Simulation summary

Task: estimate the r²SCAN result for InAl3P2Sb2 (space group Cm) (on the lattice of GaAl3P2Sb2).
Answer: softest optical mode frequency at q = 0 (negative if unstable) 51.01 cm⁻¹

Task: estimate the r²SCAN result for Sc6PTe3S2 (space group C2/m).
Answer: real part of the dielectric function at 633 nm 3.1 and imaginary relative permittivity (2nk) at 633 nm 14

Q: What does r²SCAN give for CsLuTe2 (space group R-3m)?
A: The electron band mass is 0.43 mₑ.

Q: What does r²SCAN give for orthorhombic gadolinium orthoaluminate?
A: The single-axis rms displacement u_rms (Gd, 0 K) is 0.030 Å, the single-axis rms displacement u_rms (Al, 0 K) is 0.041 Å and the single-axis rms displacement u_rms (O, 0 K) is 0.052 Å.

Task: estimate the r²SCAN result for BaRh5Si3 (space group Cmcm).
Answer: Ba 5d partial density of states at the Fermi level per eV per Ba atom 0.51, Rh 4d partial density of states at the Fermi level per eV per Rh atom 0.99 and Si 3p partial density of states at the Fermi level per eV per Si atom 0.40

Q: What does MS2 give for HgGa2Se2 (space group R-3m)?
A: The electron band mass is 0.18 mₑ.

Task: estimate the r²SCAN result for NiV2Se4 (space group C2/m).
Answer: mean atoms-in-molecules (AIM) charge on Ni 0.68 e, mean atoms-in-molecules (AIM) charge on V 1.35 e and mean atoms-in-molecules (AIM) charge on Se -0.85 e

Task: estimate the r²SCAN+U shifted to the HSE06 gap result for SrFeSi4O10 (space group P4/ncc).
Answer: refractive index extrapolated to infinite wavelength 1.61, clamped-ion dielectric permittivity ε(∞) 2.60, real refractive index (589 nm) 1.63, long-wavelength Δn 0.013, birefringence value (Δn) at λ = 589 nm 0.015 and Abbe number 56

Task: estimate the GW (G0W0 from HSE06) result for Sc2AlN3 (space group P-3m1).
Answer: calculated band-gap energy 1.7 eV

Q: What does r²SCAN+U give for KPbPu2Cl8 (space group P2/m)?
A: The Pu-projected spin moment magnitude from a calculation with spin-orbit coupling is 4.96 μ_B and the total spin magnetic moment with spin-orbit coupling is 10.70 μB per formula unit.

Task: estimate the PBEsol+DMFT at 600 K with a fixed double counting result for Ti4GaC2 (space group Cmcm).
Answer: proportion of states on the magnetic ions at the poorer edge of the DMFT band gap, defined as 0 if the gap is absent or set by a broad band 0.00 %

Q: What does r²SCAN give for Ba2Rh2Si (space group C2/c)?
A: The Ba 5d partial density of states at the Fermi level per eV per Ba atom is 0.46, the Rh 4d partial density of states at the Fermi level per eV per Rh atom is 0.48 and the Si 3p partial density of states at the Fermi level per eV per Si atom is 0.64.